## In2Li2GeS6 (Cc, #9)
PBE results
cell volume: 1041 Å³
number of atoms in the cell: 44

## CaNiAu5As3 (P1)
r2SCAN results
conventional cell volume (20 atoms): 378.2 Å³

## inverse spinel Fe2CoO4 (Imma, #74)
BEEF-vdW results
cell volume (28 atoms): 297.9 Å³

## CuPd5P (P4/mmm, #123)
r2SCAN results
volume of the conventional unit cell (7 atoms): 101.8 Å³